Computed values

With PET-OMat-S (machine-learned potential), we obtain for CdHgSe2 (space group R3m) a unit cell volume (hexagonal axes) of 364.3 Å³ and a number of formula units Z of 3.
With r2SCAN+U, we obtain for Cs<sub>2</sub>Pu<sub>3</sub>O<sub>6</sub> (space group C2/m, no. 12) a cell volume V of 469.3 Å³ and a number of formula units Z of 2.
Calculations on Mn<sub>3</sub>CrS<sub>4</sub> (space group Pm, no. 6) with r2SCAN+rVV10 yield a volume of the unit cell (Z = 1) of 166.0 Å³.
Calculations on KBSe2 (space group R-3c) with r2SCAN+rVV10 yield a volume of the conventional unit cell (hexagonal axes) of 1974 Å³ and a number of atoms in the cell of 72.
With rVV10, we obtain for Co<sub>5</sub>B<sub>2</sub> (space group Cmmm, no. 65) (remark: doubtful: it relaxed to a cell whose proportions differ from the given one's by over 8%) a volume of the conventional unit cell (14 atoms) of 130.5 Å³ and a volume per atom of 9.325 Å³.
With r2SCAN+rVV10, we obtain for trigonal intermetallic Co2IrBi (space group P-3) a cell volume (64 atoms) of 1040 Å³ and a volume per atom of 16.25 Å³.
With r²SCAN, we obtain for Sn3GeSe4 (space group R3m) a cell volume V (hexagonal axes) of 650.6 Å³ and a number of formula units Z of 3.
With PBE+D3(BJ), we obtain for Nb<sub>2</sub>S<sub>3</sub>Se (space group P3m1, no. 156) a cell volume of 116.0 Å³ and a number of formula units Z of 1.
With BEEF-vdW, we obtain for LuAg<sub>2</sub>Al (space group Fm-3m, no. 225) a cell volume (16 atoms) of 314.4 Å³ and a volume per atom of 19.65 Å³.
Calculations on RbTbSe<sub>2</sub> (space group R-3m, no. 166) with r²SCAN yield a volume of the unit cell (hexagonal axes, Z = 3) of 370.7 Å³.
With r²SCAN, we obtain for Li<sub>2</sub>PdH (space group R-3m, no. 166) a cell volume V (hexagonal axes, Z = 3) of 130.0 Å³.
Calculations on NiTi (space group P2<sub>1</sub>/m, no. 11) with PBEsol yield a unit cell volume of 52.98 Å³ and a number of formula units Z of 2.
With r²SCAN, we obtain for ZrRh<sub>6</sub>Zn (space group P4/mmm, no. 123) a unit cell volume of 115.8 Å³, a number of formula units Z of 1 and a volume per atom of 14.47 Å³.
With PBE, we obtain for Ca<sub>2</sub>Co<sub>2</sub>Ga (space group C2/c, no. 15) a conventional cell volume (Z = 4) of 388.8 Å³.
With optB86b-vdW, we obtain for osbornite (titanium mononitride) a unit-cell volume of 75.44 Å³, a number of formula units Z of 4 and a volume per atom of 9.430 Å³.
With r2SCAN+rVV10, we obtain for Ta2WVO8 (space group P3m1) a unit-cell volume of 138.9 Å³, a number of atoms in the cell of 12 and a volume per atom of 11.58 Å³.
Calculations on monoclinic CaCuGeO4·H2O (space group P21/c) with r2SCAN+U yield a conventional cell volume (Z = 4) of 444.0 Å³.
Calculations on ZrO2 (space group Pnma) with LDA yield a volume of the unit cell (12 atoms) of 246.5 Å³.
Calculations on KMoH<sub>2</sub>Br<sub>8</sub> (space group P-1, no. 2) with r2SCAN+U+rVV10 yield a unit cell volume of 344.8 Å³, a number of formula units Z of 1 and a volume per atom of 28.73 Å³.
Calculations on Zr<sub>2</sub>TaSe<sub>4</sub>Te<sub>2</sub> (space group C2/m, no. 12) with PET-OMAD-S (machine-learned potential) yield a unit-cell volume (Z = 2) of 454.2 Å³.
Calculations on Pt<sub>6</sub>HgIn<sub>5</sub> (space group P-6m2, no. 187) with r2SCAN+rVV10 yield a unit-cell volume (12 atoms) of 243.6 Å³.
With PBEsol, we obtain for cesium silver antimony chloride double perovskite (space group Fm-3m, no. 225) a cell volume V of 1181 Å³, a number of formula units Z of 4 and a volume per atom of 29.53 Å³.
Calculations on Y<sub>5</sub>Pd<sub>2</sub>Bi (space group I4/mcm, no. 140) with r2SCAN+rVV10 yield a volume of the unit cell of 829.8 Å³ and a number of formula units Z of 4.
Calculations on Cu<sub>3</sub>HgTe<sub>4</sub> (space group P-43m, no. 215) with PBEsol yield a unit-cell volume of 185.7 Å³ and a number of atoms in the cell of 8.